Computed values

calcite-type FeBO3 in R-3c by PBE+D3 (remark: D3 may have made this false) → spin moment of Fe 3.72 μB; vs experimental value: ordered moment = 4.7 μB (for Fe, 77 K)
yttrium iron oxide (Y<sub>3</sub>Fe<sub>5</sub>O<sub>12</sub>) in Ia-3d by HSE06+D3 → spin moment of Fe 4.01 μB; vs experimental value: ordered moment = 3.75 μB (garnet, for Fe, octahedral (a) site, polarized neutron diffraction)